DFT results

Crystal & Space group & Functional & Correlation contribution to E_coh [eV per atom] \\
\hline
NaAgF2 & R-3m & derived from AFQMC on cohesion (with the RPA's size correction) & 1.17 \\